Simulation summary

| Compound | Symmetry | Method | Plasma frequency of the Drude term [eV] |
|---|---|---|---|
| BiU2N2 | I4/mmm | r²SCAN, from the optical spectrum | 1.76 |
| trigonal Pd₂In₃ | P-3m1 | r²SCAN, from the optical spectrum | 5.81 |
| Co3GeSi5 | Imm2 | r²SCAN, from the optical spectrum | 6.19 |